r²SCAN predicts that ZnP2S6 (C2/c) has an elastic constant (C44) of 22.8 GPa, an elastic constant (C55) of 23.1 GPa, an elastic constant (C66) of 30.2 GPa, an elastic constant (C15) of 9.6 GPa, an elastic constant (C25) of 1.7 GPa and an elastic constant (C35) of -2.4 GPa.

r²SCAN predicts that K₃Na₂LiTeO₆ (Cc, #9) has an elastic constant (C11) of 110 GPa, an elastic constant (C12) of 26.4 GPa, an elastic constant (C13) of 48.0 GPa, an elastic constant (C22) of 122 GPa, an elastic constant (C23) of 30.3 GPa and an elastic constant (C33) of 106 GPa.

r²SCAN predicts that YTiS3 (Pnma) has an elastic constant (C11) of 177 GPa, an elastic constant (C12) of 60.2 GPa, an elastic constant (C13) of 65.5 GPa, an elastic constant (C22) of 147 GPa, an elastic constant (C23) of 45.4 GPa and an elastic constant (C33) of 125 GPa.

r2SCAN+rVV10 gives Sc₃In₂Se₆ (C2/m, #12) an elastic constant (C44) of 27.8 GPa, an elastic constant (C55) of 27.9 GPa, an elastic constant (C66) of 33.4 GPa, an elastic constant (C15) of -9.5 GPa, an elastic constant (C25) of 8.9 GPa and an elastic constant (C35) of -0.2 GPa.

r²SCAN gives TmMnGe (P6̄2m, #189) an elastic constant (C11) of 134 GPa, an elastic constant (C12) of 52.0 GPa, an elastic constant (C13) of 60.6 GPa, an elastic constant (C33) of 164 GPa and an elastic constant (C44) of 80.7 GPa.

r²SCAN gives Ca₂Cu₃Zn₂ (C2/m, #12) an elastic constant (C11) of 85.7 GPa, an elastic constant (C12) of 32.2 GPa, an elastic constant (C13) of 26.2 GPa, an elastic constant (C22) of 105 GPa, an elastic constant (C23) of 64.1 GPa and an elastic constant (C33) of 110 GPa.

r²SCAN predicts that NiPt₂Zn (P4/mmm, #123) has an elastic constant (C11) of 294 GPa, an elastic constant (C12) of 175 GPa, an elastic constant (C13) of 184 GPa, an elastic constant (C33) of 252 GPa, an elastic constant (C44) of 103 GPa and an elastic constant (C66) of 120 GPa.

r²SCAN gives GeSi₂S₆ (C2/c, #15) an elastic constant (C46) of 6.2 GPa.

r²SCAN predicts that Ti₂Nb₃Si₄ (P2₁/c, #14) has an elastic constant (C11) of 318 GPa, an elastic constant (C12) of 122 GPa, an elastic constant (C13) of 88.1 GPa, an elastic constant (C22) of 324 GPa, an elastic constant (C23) of 91.6 GPa and an elastic constant (C33) of 326 GPa.

r²SCAN predicts that Zr6AgAs2 (P-62m) has an elastic constant (C11) of 211 GPa, an elastic constant (C12) of 90.4 GPa, an elastic constant (C13) of 87.4 GPa, an elastic constant (C33) of 176 GPa and an elastic constant (C44) of 74.0 GPa.

r²SCAN gives NbNiCu (P6̄m2, #187) an elastic constant (C11) of 316 GPa, an elastic constant (C12) of 178 GPa, an elastic constant (C13) of 114 GPa, an elastic constant (C33) of 350 GPa and an elastic constant (C44) of 50.6 GPa.

r²SCAN predicts that Cu₃Mn₄S₈ (Cm, #8) has an elastic constant (C46) of 3.0 GPa.

r²SCAN gives beta-Ba(OH)₂ an elastic constant (C11) of 80.6 GPa, an elastic constant (C12) of 31.4 GPa, an elastic constant (C13) of 35.4 GPa, an elastic constant (C22) of 75.9 GPa, an elastic constant (C23) of 31.9 GPa and an elastic constant (C33) of 78.4 GPa.

r2SCAN+rVV10 gives C₁₅H₁₇N₃O (P1̄, #2) an elastic constant (C11) of 19.3 GPa, an elastic constant (C12) of 9.7 GPa, an elastic constant (C13) of 12.4 GPa, an elastic constant (C22) of 19.1 GPa, an elastic constant (C23) of 10.2 GPa and an elastic constant (C33) of 17.3 GPa.

r²SCAN predicts that La₃Fe₂Si₄ (C2/m, #12) has an elastic constant (C11) of 128 GPa, an elastic constant (C12) of 67.7 GPa, an elastic constant (C13) of 30.7 GPa, an elastic constant (C22) of 140 GPa, an elastic constant (C23) of 35.6 GPa and an elastic constant (C33) of 161 GPa.

r²SCAN gives Sr₄Ca₃Pt₂ (C2/m, #12) an elastic constant (C46) of -0.6 GPa.

r2SCAN+U predicts that MnSb₂O₆Se (C2/c, #15) has an elastic constant (C44) of 9.1 GPa, an elastic constant (C55) of 16.5 GPa, an elastic constant (C66) of 41.3 GPa, an elastic constant (C15) of 6.2 GPa, an elastic constant (C25) of -6.0 GPa and an elastic constant (C35) of 2.2 GPa.

r2SCAN+rVV10 predicts that Y6Ir2Te3Se (C2/m) has an elastic constant (C46) of -4.3 GPa.

r2SCAN+rVV10 gives Sb₂Se (C2/m, #12) an elastic constant (C44) of 13.0 GPa, an elastic constant (C55) of 11.8 GPa, an elastic constant (C66) of 50.9 GPa, an elastic constant (C15) of 3.6 GPa, an elastic constant (C25) of 6.0 GPa and an elastic constant (C35) of -1.3 GPa.

r²SCAN predicts that La₂Au₃Al₄Si₂ (Cmmm, #65) has an elastic constant (C11) of 166 GPa, an elastic constant (C12) of 78.8 GPa, an elastic constant (C13) of 66.2 GPa, an elastic constant (C22) of 183 GPa, an elastic constant (C23) of 71.9 GPa and an elastic constant (C33) of 166 GPa.

r²SCAN gives MgNi₂Zn₂ (P4/mbm, #127) an elastic constant (C11) of 177 GPa, an elastic constant (C12) of 125 GPa, an elastic constant (C13) of 72.4 GPa, an elastic constant (C33) of 235 GPa, an elastic constant (C44) of 67.3 GPa and an elastic constant (C66) of 46.6 GPa.

r²SCAN gives Mg₂PtZn (Cmcm, #63) an elastic constant (C11) of 132 GPa, an elastic constant (C12) of 54.9 GPa, an elastic constant (C13) of 44.2 GPa, an elastic constant (C22) of 162 GPa, an elastic constant (C23) of 57.4 GPa and an elastic constant (C33) of 156 GPa.

r2SCAN+U predicts that Nd₃MoO₇ (P2₁2₁2₁, #19) has an elastic constant (C11) of 242 GPa, an elastic constant (C12) of 72.7 GPa, an elastic constant (C13) of 134 GPa, an elastic constant (C22) of 139 GPa, an elastic constant (C23) of 70.0 GPa and an elastic constant (C33) of 217 GPa.

r²SCAN predicts that K₃Ir₂H₉ (P6₃/mmc, #194) has an elastic constant (C11) of 38.0 GPa, an elastic constant (C12) of 14.8 GPa, an elastic constant (C13) of 9.8 GPa, an elastic constant (C33) of 47.7 GPa and an elastic constant (C44) of 8.4 GPa.

r2SCAN+rVV10 predicts that demicheleite-(Br) (BiSBr) (Pnma, #62) has an elastic constant (C11) of 38.1 GPa, an elastic constant (C12) of 14.9 GPa, an elastic constant (C13) of 16.7 GPa, an elastic constant (C22) of 66.9 GPa, an elastic constant (C23) of 21.6 GPa and an elastic constant (C33) of 31.6 GPa.

r²SCAN predicts that Sc4Ti3O12 (P1) has an elastic constant (C24) of 2.1 GPa, an elastic constant (C25) of -3.9 GPa, an elastic constant (C26) of 45.4 GPa, an elastic constant (C34) of 26.7 GPa, an elastic constant (C35) of -1.9 GPa and an elastic constant (C36) of -12.4 GPa.

r2SCAN+rVV10 gives C₁₀H₁₆Ag₂Br₄N₄ (P2₁/c, #14) an elastic constant (C46) of 1.0 GPa.

r²SCAN gives Pd₅Ge₂ (C2/c, #15) an elastic constant (C11) of 190 GPa, an elastic constant (C12) of 128 GPa, an elastic constant (C13) of 107 GPa, an elastic constant (C22) of 202 GPa, an elastic constant (C23) of 148 GPa and an elastic constant (C33) of 181 GPa.

r²SCAN gives Ca₂HfSnN₄ (P2/m, #10) an elastic constant (C11) of 310 GPa, an elastic constant (C12) of 99.6 GPa, an elastic constant (C13) of 75.0 GPa, an elastic constant (C22) of 365 GPa, an elastic constant (C23) of 71.6 GPa and an elastic constant (C33) of 337 GPa.

r2SCAN+rVV10 gives SbN₂Te₂ (C2/m, #12) an elastic constant (C11) of 45.7 GPa, an elastic constant (C12) of 22.0 GPa, an elastic constant (C13) of 3.5 GPa, an elastic constant (C22) of 44.1 GPa, an elastic constant (C23) of 3.6 GPa and an elastic constant (C33) of 11.0 GPa.

r²SCAN gives BaAs₂O₆ (C2/c, #15) an elastic constant (C44) of 25.7 GPa, an elastic constant (C55) of 41.0 GPa, an elastic constant (C66) of 37.4 GPa, an elastic constant (C15) of -10.4 GPa, an elastic constant (C25) of -10.2 GPa and an elastic constant (C35) of -24.8 GPa.

r2SCAN+rVV10 gives C₁₇H₁₄N₂O (P1̄, #2) an elastic constant (C11) of 18.8 GPa, an elastic constant (C12) of 9.8 GPa, an elastic constant (C13) of 11.2 GPa, an elastic constant (C22) of 18.0 GPa, an elastic constant (C23) of 10.8 GPa and an elastic constant (C33) of 14.1 GPa.